DFT results

Compound, Symmetry, Method, Result
orthorhombic WRuO₄, Cmmm, GGA-PBE, volume of the unit cell (12 atoms) 133.3 Å³; volume per atom 11.11 Å³
cubic InCdF₃, Pm-3m, HSE, volume of the unit cell 88.41 Å³; number of formula units Z 1